Computed values

1. orthorhombic Hf₂PtAl₃ (#65): DFT (r2SCAN) volume of the unit cell (Z = 2) 205.9 Å³, volume per atom 17.15 Å³
2. monoclinic KYbSiS₄ (#4): revTPSS unit cell volume 349.4 Å³, number of formula units Z 2
3. rhombohedral BaYb₃O₄ (#166): DFT (r2SCAN) volume of the unit cell (hexagonal axes, 96 atoms) 1460 Å³
4. orthorhombic LaRuIrAsP (#21): r²SCAN+SOC unit cell volume 375.1 Å³, number of atoms in the cell 20
5. rhombohedral BaRhCu₂ (#160): SOGGA11 unit cell volume (hexagonal axes, Z = 3) 282.7 Å³, volume per atom 23.56 Å³
6. zinc-blende BP (F-43m): revPBE conventional cell volume (8 atoms) 95.36 Å³
7. hexagonal AgCdCO₃H (#187): SevenNet-0+D3(BJ) (machine-learned potential) conventional cell volume 87.86 Å³, number of formula units Z 1
8. CaZn2O3 (Immm): HSEsol cell volume V (12 atoms) 134.5 Å³
9. rhombohedral tricalcium silicate: DFT (PBE) unit-cell volume (hexagonal axes) 1132 Å³, number of formula units Z 9, volume per atom 13.98 Å³
10. tetragonal ThRu₂Ge₂ (#139): DFT (PBEsol) volume of the conventional unit cell 178.4 Å³, number of atoms in the cell 10
11. monoclinic C₁₆H₆Cl₂N₄ (#14): r²SCAN+D3(BJ) unit cell volume 626.3 Å³, number of atoms in the cell 56
12. tetragonal Au₃Cu (#139): DFT (r2SCAN) cell volume V 129.2 Å³, number of formula units Z 2, volume per atom 16.15 Å³